ordered Hf$_{0.8}$Zr$_{0.2}$C [No. 71] by r2SCAN → unit cell volume (20 atoms) 251.3 Å³
Cs$_{2}$F$_{4}$Zn [No. 139] by PBEsol → unit cell volume (14 atoms) 260.0 Å³